DFT results

formula; symmetry; functional; magnitude of e²qQ/h at the Sb site [MHz]; Sb NQR frequency ν_NQR (highest line) [MHz]
C32H16CuF12N8Sb2; No. 2; r²SCAN+rVV10; 13.0; 3.50